Formula  Space group  Theory  Computed least direct gap [eV]
InSiSe₃  P-31m, No. 162  HSE06  2.11